Computed values

When tetragonal Ti2Cu2Si2AsP in P4mm is calculated with r2SCAN-L, the unit cell volume is 113.9 Å³ and the number of formula units Z is 1. We ran MACE-MPA-0 (machine-learned potential) on orthorhombic LiPdSi2 in Cmcm (remark: doubtful: it relaxed to a cell whose proportions differ from the given one's by over 8%) and found that its unit cell volume is 259.6 Å³ and its number of formula units Z is 4. We ran r2SCAN on orthorhombic BaAu3Bi3 in Pmmn and found that its unit cell volume is 393.7 Å³ and its number of formula units Z is 2. When Y2ScAlN4 in Pmmm is calculated with HSE06, the unit cell volume (8 atoms) is 99.72 Å³. We ran MACE-MPA-0 (machine-learned potential) on Ge2BiSb3Te8 in Cm and found that its unit cell volume (28 atoms) is 865.0 Å³. When tetragonal rutile tin dioxide is calculated with TPSS, the unit cell volume is 74.23 Å³, the number of formula units Z is 2 and the volume per atom is 12.37 Å³. We ran r2SCAN+D3(BJ) on monoclinic scandium(III) sulfide in C2/c and found that its unit cell volume (Z = 4) is 416.8 Å³. When Li2TaVS6 in R3 is calculated with PET-OMAD-S (machine-learned potential), the unit cell volume (hexagonal axes, Z = 3) is 528.8 Å³. We ran PBE on B2 ScPt in Pm-3m and found that its unit cell volume (2 atoms) is 36.13 Å³ and its volume per atom is 18.07 Å³. We ran r2SCAN on tetragonal ZrPt5As in P4/mmm and found that its unit cell volume is 116.5 Å³ and its number of formula units Z is 1. We ran r2SCAN-L on trigonal CsLiTeBr6 in P312 and found that its unit cell volume (9 atoms) is 347.7 Å³ and its volume per atom is 38.63 Å³. When cubic Sc3InO in Pm-3m is calculated with r2SCAN+rVV10, the unit cell volume is 86.35 Å³ and the number of atoms in the cell is 5. We ran r2SCAN on cubic MnNi7H2 in Fm-3m and found that its unit cell volume (Z = 4) is 366.0 Å³. When VF3 in Fd-3m is calculated with r2SCAN, the unit cell volume is 1108 Å³ and the number of formula units Z is 16. We ran OFR2 on CaNiPb in P4/nmm and found that its unit cell volume is 136.1 Å³ and its number of atoms in the cell is 6. We ran HSE06 on Rb3YCl6 in P21/c and found that its unit cell volume (Z = 2) is 702.8 Å³.